Calculated properties

Sc<sub>5</sub>ZrRh<sub>4</sub> (110) (P4/mmm), 4.5 Å thick film; LDA; calculated band gap 0.0 eV
Ba<sub>2</sub>PmMoO<sub>6</sub> (C2/m); HSE06 (remark: 4f levels left out); calculated band gap 1.2 eV